DFT results

Task: estimate the optB86b-vdW result for InAl2GaP2Bi2 (Amm2) (remark: doubtful: it includes the strain energy of another functional's geometry).
Answer: energy relative to the composition-weighted average of InGa3P2Bi2 and InAl3P2Bi2 in their Amm2 forms 1.470 meV per atom